r2SCAN meta-GGA gives MnHf2TaN5 (Cmc21) a unit cell volume (36 atoms) of 401.4 Å³.
r2SCAN+rVV10 gives Ga$_{16}$TeO$_{24}$F$_6$ (P$\bar{3}$) a cell volume of 475.6 Å³ and a number of formula units Z of 1.
r2SCAN meta-GGA predicts that CaAuAl intermetallic (Pnma) has a unit-cell volume of 254.3 Å³ and a number of atoms in the cell of 12.
HSE06 hybrid DFT predicts that BaAgGa3 (I-4m2) has a unit cell volume of 231.4 Å³ and a number of formula units Z of 2.
r2SCAN meta-GGA gives GdCu$_3$O$_3$ (gadolinium copper oxide) (P2/c) a unit cell volume of 1008 Å³ and a number of atoms in the cell of 70.
r2SCAN meta-GGA gives Ag4TiTe4 (I-42m) a cell volume V of 530.0 Å³ and a number of formula units Z of 2.
r2SCAN+rVV10 predicts that Ba8Sb4H2O (I4/mmm) has a unit-cell volume of 1014 Å³ and a number of formula units Z of 2.
HSE06 hybrid DFT gives LiNbO3-type LiOsO3 (R3c) a volume of the conventional unit cell (hexagonal axes) of 292.5 Å³ and a number of atoms in the cell of 30.
HSE06 hybrid DFT gives SrMnFe$_3$O$_7$ (strontium manganese iron oxide) (C2) a unit cell volume of 307.7 Å³ and a number of atoms in the cell of 24.
r2SCAN meta-GGA gives Sc$_2$GeSnO$_7$ (Cm) a cell volume of 295.5 Å³ and a number of atoms in the cell of 22.
PET-OMat-S (machine-learned potential) predicts that LaY$_3$O$_6$ (lanthanum yttrium oxide) (R3) has a unit-cell volume (hexagonal axes, Z = 3) of 462.3 Å³.
DFT (PBE) gives TiCo$_2$Be intermetallic (Fm$\bar{3}$m) a cell volume V (16 atoms) of 174.1 Å³.